Computed values

When V2WSi2 (P4/mbm) is calculated with r2SCAN, the average volume of vanadium atoms by Bader partitioning is 9.9 Å3, the average volume of tungsten atoms by Bader partitioning is 17.6 Å3 and the average volume of silicon atoms by Bader partitioning is 14.7 Å3.
When Ni5CuAl6 (Cmmm) is calculated with r2SCAN, the average volume of nickel atoms by Bader partitioning is 18.0 Å3, the average volume of copper atoms by Bader partitioning is 16.8 Å3 and the average volume of aluminum atoms by Bader partitioning is 6.0 Å3.
We ran r2SCAN on MnPt4Cu4 (I4/mmm) and found that its average volume of manganese atoms by Bader partitioning is 10.2 Å3, its average volume of platinum atoms by Bader partitioning is 17.1 Å3 and its average volume of copper atoms by Bader partitioning is 10.8 Å3.
When Ba2Ag3InSn4 (P-4m2) is calculated with r2SCAN, the average volume of barium atoms by Bader partitioning is 28.3 Å3, the average volume of silver atoms by Bader partitioning is 24.8 Å3, the average volume of indium atoms by Bader partitioning is 25.9 Å3 and the average volume of tin atoms by Bader partitioning is 29.6 Å3.
We ran r²SCAN+rVV10 on BaSrMgBi2 (Cmc21) and found that its average volume of barium atoms by Bader partitioning is 32.5 Å3, its average volume of strontium atoms by Bader partitioning is 21.2 Å3, its average volume of magnesium atoms by Bader partitioning is 9.2 Å3 and its average volume of bismuth atoms by Bader partitioning is 60.8 Å3.
When LaZr2Co9 (R-3m) is calculated with r2SCAN, the average volume of lanthanum atoms by Bader partitioning is 18.9 Å3, the average volume of zirconium atoms by Bader partitioning is 14.0 Å3 and the average volume of cobalt atoms by Bader partitioning is 13.7 Å3.
When VCuGaAl (Pmmm) is calculated with r2SCAN, the average volume of vanadium atoms by Bader partitioning is 12.0 Å3, the average volume of copper atoms by Bader partitioning is 15.1 Å3, the average volume of gallium atoms by Bader partitioning is 16.4 Å3 and the average volume of aluminum atoms by Bader partitioning is 9.8 Å3.
When K6HgS4 (P63mc) is calculated with r²SCAN+rVV10, the average volume of potassium atoms by Bader partitioning is 22.1 Å3, the average volume of mercury atoms by Bader partitioning is 23.9 Å3 and the average volume of sulfur atoms by Bader partitioning is 39.2 Å3.